Q: What does DFT-r2SCAN give for Sr2Pt6SbAs [Pmmn]?
A: The EFG V_zz (Sr) is 1.34 ×10²¹ V/m², the quadrupole asymmetry parameter for strontium is 0.79, the absolute value of the nuclear quadrupole coupling constant of strontium is 9.87 MHz, the highest nuclear quadrupole resonance frequency of strontium is 1.56 MHz, the EFG V_zz (Sb) is -8.53 ×10²¹ V/m² and the quadrupole asymmetry parameter for antimony is 0.56.

Task: estimate the DFT-r2SCAN result for FeGaCm3S7 [P63].
Answer: EFG V_zz (Fe) 15.3 ×10²¹ V/m², quadrupole asymmetry parameter for iron 0.24, EFG V_zz (Ga) -0.30 ×10²¹ V/m², quadrupole asymmetry parameter for gallium 0.19, absolute value of the nuclear quadrupole coupling constant of gallium 1.25 MHz and highest nuclear quadrupole resonance frequency of gallium 0.628 MHz